Calculated properties

Formula & Space group & Method & Result \\
\hline
L12 Mg3In & Pm-3m & r2SCAN & superconducting gap parameter Δ 0.019 meV; superconducting London penetration depth 30 nm; coherence length 9300 nm; γ (with electron-phonon mass enhancement) 4.9 mJ/(K² mol of formula units); density of states at the Fermi level for both spins 0.38 per eV per atom; plasma frequency 7.8 eV \\
N5 Ta4 & No. 87 & r2SCAN & superconducting gap parameter Δ 2.1 meV; relative spread of SC gap values 77 %; superconducting London penetration depth 58 nm; coherence length 35 nm; γ (with electron-phonon mass enhancement) 8.5 mJ/(K² mol of formula units); density of states at the Fermi level for both spins 0.16 per eV per atom \\
Bi2 In1 Te4 & No. 166 & PBEsol + spin-orbit coupling & superconducting gap parameter Δ 1.3 meV; relative spread of SC gap values 15 %; superconducting London penetration depth 82 nm; coherence length 33 nm; γ (with electron-phonon mass enhancement) 27 mJ/(K² mol of formula units); density of states at the Fermi level for both spins 0.74 per eV per atom \\